r²SCAN+SOC run on Cu₂InSn [Amm2, #38] finished: electronic DOS in a window of about ±0.2 eV centered on the Fermi energy = 0.291 states/eV per atom, average vF = 12.03 10⁵ m/s
r²SCAN run on Chevrel-phase Mo₃S₄ finished: bulk modulus B0 = 70 GPa
r²SCAN+SOC run on Li2ZrCl6 [R-3] finished: magnitude of the valence-band spin splitting = 0.00 meV, VB spin-splitting coefficient α = 0.00 eV Å, spin-orbit-induced spin splitting in the conduction band = 0.00 meV, coefficient α of the linear-in-k spin splitting in the conduction band = 0.00 eV Å
r²SCAN run on Pb₂Pd(SeO₃)₂Cl₂ [P2₁/c, #14] finished: electron effective mass = 2.10 m₀
PET-MAD-S 1.6 (machine-learned potential) run on Ra₂ZrSnO₆ [Fm-3m, #225] finished: longitudinal wave speed cL in a polycrystal = 5.630 km s⁻¹, transverse sound velocity vt of the polycrystalline aggregate = 3.279 km s⁻¹, Debye temperature from elastic constants = 436.3 K
r²SCAN+U run on MgMn₂(PO₄)₂ [P-1, #2] finished: ⟨q_Bader⟩(Mg) = 1.78 e, ⟨q_Bader⟩(Mn) = 1.60 e, ⟨q_Bader⟩(P) = 3.87 e, ⟨q_Bader⟩(O) = -1.59 e
SG4 run on Lu₂Ge₂O₅ [P-3m1, #164], keeping the Sc₂Ge₂O₅ lattice finished: reflectance at 589 nm = 25.46 %, real refractive index (589 nm) = 2.980, 589 nm extinction coefficient = 0.389, real refractive index (193 nm) = 1.985, 193 nm extinction coefficient = 1.442
DD-RSH-CAM run on Y₅InN₆ [P2/m, #10], ε_biax = +2.4% in the (010) plane finished: theoretical Eg = 1.69 eV
r²SCAN run on InGa₂AlO₆(100) surface [P-1, #2] finished: VBM depth below vacuum = 6.61 eV
r²SCAN run on Bi₂InRhO₆ [P2₁/c, #14] finished: electron m* at 6° relative to the c axis = 0.62 m₀, effective electron mass in the b direction = 0.71 m₀, effective electron mass at 6° to the a* axis = 1.7 m₀
r²SCAN+rVV10 run on C4H7N5O [P-1] finished: 2p-projected electron count per N site in the occupied bands = 3.7, nitrogen 2p band centre (filled states only, valence band top at zero) = -5.29 eV
r²SCAN run on CaAu₂GaAl [I-4m2, #119] finished: 3p-projected electron count per Al site in the occupied bands = 2.4, centroid of the occupied Al 3p PDOS (EF = 0) = -3.69 eV